formula; symmetry; case; theory; remark; result
ZrSnS₂Se₂; -; two-dimensional crystal, strained -0.5% along both in-plane axes; WC; -; density of states within about 0.2 eV of the Fermi energy 0.143 states/eV per atom
MnRh2Ga3; P4/mmm; -; r²SCAN with spin–orbit coupling; -; orbital contribution to the Rh magnetic moment with spins oriented along the a axis 0.004 Bohr magnetons
C₁₀H₂N₄O₈Pb₃; C2/c, No. 15; -; HSE; -; "computed minimum vertical gap between the valence and conduction bands 4.33 eV; computed SOC-corrected band gap 4.09 eV; computed smallest direct gap including spin–orbit coupling (SOC) 4.23 eV"
InGaWO₆; P-42₁m, No. 113; Zn_Ga center, substitution level 1/4; vdW-DF-cx; doubtful; "total magnetic moment per cell 0.158 Bohr magnetons; maximum site-projected spin moment 0.016 Bohr magnetons"
La₂Rh₃CuSn₄; P-4m2, No. 115; -; r²SCAN; -; "unscreened Drude plasma energy 4.22 eV; minimum unscreened plasma energy over polarizations 2.75 eV; lowest-energy plasmon 13.28 eV; LSPR quality factor −ε′/ε″ (λ = 633 nm) 0.17; percentage of solar radiation absorbed by an opaque slab 42 %; T_lum (film thickness 10 nm) 37 %"
Ta₂NbRu₆Pt₃; C2/m, No. 12; 8 GPa; LDA; -; density of states within about 0.4 eV of the Fermi energy 0.720 states/eV per atom
Cs₂HgZn₂Se₄; C2/m, No. 12; -; r²SCAN+rVV10; -; "number of electrons in occupied 4p states per Se atom 5.2; normalized first moment of the occupied Se 4p projected density of states about the VBM -2.36 eV"
(101) Y₄GeS₃ surface; I4/mmm, No. 139; outermost layer a half layer of YS, subsurface YS and YGe; r²SCAN; -; mean tensile surface stress (τ11 + τ22)/2 0.9 N/m
GaAsP (P content 87.5%)/In₀.₃₇₅Al₀.₂₅Ga₀.₃₇₅P grown on GaAs(110); -; -; HSE06 with spin–orbit coupling; -; "ΔEc (In₀.₃₇₅Al₀.₂₅Ga₀.₃₇₅P relative to GaAs₀.₁₂₅P₀.₈₇₅) 0.158 eV; ΔEv (GaAs₀.₁₂₅P₀.₈₇₅ relative to In₀.₃₇₅Al₀.₂₅Ga₀.₃₇₅P) 0.303 eV; computed bandgap of GaAs₀.₁₂₅P₀.₈₇₅ 1.721 eV; computed bandgap of In₀.₃₇₅Al₀.₂₅Ga₀.₃₇₅P 2.182 eV"
SrI3; P-1; -; HSE; -; computed energy band gap 1.92 eV
strontium zincate; P3m1, No. 156; -; HSE06 with spin-orbit coupling where it matters, at 300 K; -; HSE06 electron DOS mass 0.34 mₑ
CeSnOSe₂; P4/nmm, No. 129; -; HSE; -; magnitude of the largest Ce magnetic moment within atomic spheres 0.76 Bohr magnetons
PS₂F; Pnna, No. 52; temp. 300 K; r²SCAN+rVV10; -; "phonon frequency at 50% of cumulative κ_lat (grain size 100 nm) 110 cm^-1; phonon frequency at 90% of cumulative κ_lat (grain size 100 nm) 357 cm^-1"
TaRhPt₂; P4/mmm, No. 123; -; GGA-PBEsol; -; "lowest zone-center optical phonon frequency (negative if imaginary) 96.48 cm^-1; basal-plane ρe-ph at 300 K 14.10 micro-ohm cm; phonon-limited resistivity along the c axis at 300 K 9.577 micro-ohm cm; e-ph coupling constant 0.104; electronic mean free path at T = 300 K 52.76 nm"
AgCuZnSnSe4; I-4; -; r²SCAN+rVV10; -; "root-mean-square displacement of Ag along one axis at 298 K 0.169 Å; root-mean-square displacement of Cu along one axis at 298 K 0.146 Å; root-mean-square displacement of Zn along one axis at 298 K 0.127 Å; root-mean-square displacement of Sn along one axis at 298 K 0.107 Å; root-mean-square displacement of Se along one axis at 298 K 0.116 Å"
Ag₂MgTiSe₄; I-4, No. 82; -; r²SCAN and r²SCAN+rVV10; -; "high-frequency dielectric constant ε∞ 7.42; ionic contribution to the dielectric constant 3.17; refractive index (RI) 2.72; Δn 0.091; below-gap reflectance 0.214; αe 33.4 Å³ per formula unit"
Ba₃Ag₉In₂; Immm, No. 71; -; r²SCAN; -; "Fermi-level DOS projected onto Ba 5d orbitals (per eV per Ba atom) 0.70; Fermi-level DOS projected onto Ag 4d orbitals (per eV per Ag atom) 0.037; Fermi-level DOS projected onto In 5s orbitals (per eV per In atom) 0.085; Fermi-level DOS projected onto In 5p orbitals (per eV per In atom) 0.85"
Ti₃Mn₂Ge₃; P6₃/mcm, No. 193; -; r²SCAN; -; "number of electrons in occupied 4p states per Ge atom 3.3; occupied Ge 4p band center relative to the Fermi level -3.69 eV"
CaGd₄O₇; P-1, No. 2; v_O⁰ center, 2i site at (0.44, 0.02, 0.72), O-rich conditions; r²SCAN; -; "unrelaxed E_form 6.63 eV; ΔM_net 0.0 Bohr magnetons"
Cu2InGaS4; I-4; electrons; r²SCAN with spin–orbit coupling; The undoped crystal's own electrons and holes change the coefficient by 10 μV/K or more up to 10¹⁸ per cm³ at 900 K, and the second set's often at heavier doping and lower temperature too. Those values hang on the gap, and on giving electrons and holes the same relaxation time. r2SCAN usually makes a gap too narrow. HSE06 gives these bands a gap of 1.67 eV; "Seebeck coefficient S at T = 900 K and doping concentration 1e+18 cm⁻³ -363 uV/K; Seebeck coefficient S at T = 900 K and doping concentration 1e+19 cm⁻³ -214 uV/K; Seebeck coefficient S at T = 900 K and doping concentration 1e+20 cm⁻³ -82 uV/K"
AgCuF₆; R-3, No. 148; -; r²SCAN; -; "effective density of states at the valence band edge at 300 K 1.8e+20 cm⁻³; splitting between the top valence band and the next same-spin band 0.07 eV; absolute energy difference between the majority- and minority-spin VBMs 0.48 eV"
Cs₂Rb₃Sr₂Ta₂O₈F₃; P-1, No. 2; -; r²SCAN; -; computed energy band gap 4.24 eV
indium gallium zinc oxide; P2/m, No. 10; Fᵢ-Fᵢ associate, atomically ordered alloy; HSE; F_i can rearrange into a lower defect; "association energy (p-type limit, EF = Ev, positive if bound) 1.65 eV; association energy (EF = Ev + Eg/2, positive if bound) 1.39 eV; association energy (n-type limit, EF = Ec, positive if bound) 0.48 eV; association energy (neutral pair from neutral constituents, positive if bound) 2.57 eV"
hafnium zirconate; P-1, No. 2; Hᵢ center; DD-RSH-CAM; -; "(+1/-1) level relative to the valence band maximum 4.76 eV; (+1/-1) level's depth below the conduction band minimum 1.75 eV"